{"compound": "CrMnLiCl6", "space_group": "#146", "method": "DFT (r2SCAN)", "cell volume (hexagonal axes) [Å³]": 570.5, "number of formula units Z": 3}
{"compound": "SnZnRh", "space_group": "#216", "method": "rev-vdW-DF2", "cell volume [Å³]": 227.0, "number of atoms in the cell": 12}